DFT results

GeC2N4 (space group Pn-3m) (on the lattice of SiC2N4) was studied in HSE06+BSE, where its E$_B$ of the lowest-lying direct exciton equals 1.876 eV, its energy of the first bright exciton equals 4.281 eV and its index of refraction at 589 nm (excitons included) equals 1.674.